Calculations on Cu2HfSe2S (C2/m) with r²SCAN yield a bulk modulus K of 57 GPa. Calculations on CuInZrSe3 (Cmcm) with HSE06 + spin-orbit coupling yield an intrinsic carrier density at 600 K of 5.5e+16 cm⁻³ and an intrinsic carrier density at 900 K of 1.4e+18 cm⁻³. Calculations on HfNbB2 (Amm2) with r²SCAN yield a worst-axis ρ_0λ of 23.1 ×10⁻¹⁶ Ω m². Calculations on β-InSe (P6_3/mmc) with r²SCAN yield a density of 5.21 g/cm^3, a formation energy with respect to competing phases of -61 meV atom⁻¹ and a cohesive energy (E_coh) of 3.14 eV per atom. Measurements on it find a density of 5.55 g/cm³ (hexagonal). Calculations on the (001) surface of Hf3N4 (C2/m) (ending in N over Hf, from the bulk band edges) with r²SCAN yield a CBM depth below vacuum of 4.06 eV. Calculations on holes in La2Zr2O7 (C2/m) with HSE06 + spin-orbit coupling yield a maximum S²σ/τ at 300 K of 17 ×10¹⁰ W/(m K² s), a maximum S²σ/τ at 600 K of 24 ×10¹⁰ W/(m K² s) and a maximum S²σ/τ at 900 K of 26 ×10¹⁰ W/(m K² s). With r²SCAN, we obtain for CaIrSn2 (Cmcm) a plasma energy ħω_p along a of 4.7 eV, a ħω_p,b of 3.3 eV and a ħω_p,c of 4.0 eV. Calculations on Ag(111) deposited on BAs(110) (zinc blende type) with r²SCAN+rVV10 (remark: this method failed its lab check) yield an ideal work of separation of 1.41 J/m^2, an effective work of adhesion min(W_sep, 2γ_metal) of 1.41 J/m^2 and a Young contact angle θ_Y of 82 deg. With r²SCAN, we obtain for Ba4MgSbO8 (Cmmm) a density of states at the Fermi level of 0.30 per eV per atom. Calculations on hole self-trapping in BaSi7N10 (Pc) with r²SCAN yield a polaron stabilization energy of 0.48 eV, an energy level above the valence band maximum of 1.36 eV and a lattice distortion energy of 0.88 eV. Calculations on WVSiGe (Pmm2) with LDA (remark: doubtful: it includes the strain energy of another functional's geometry) yield a formation energy from the elements of -0.09 eV per atom. Calculations on Va_Zn in spinel ZnIn2O4 (in the growth that favours it most) with r²SCAN with HSE06 band edges yield a formation energy E_f of the defect with charge +4 for a Fermi level at the top of the valence band of 2.23 eV, a formation energy E_f of the defect with charge +2 for a Fermi level at the top of the valence band of 2.98 eV, a formation energy E_f of the defect with charge -1 for a Fermi level at the top of the valence band of 6.29 eV and a formation energy E_f of the defect with charge -2 for a Fermi level at the top of the valence band of 7.79 eV.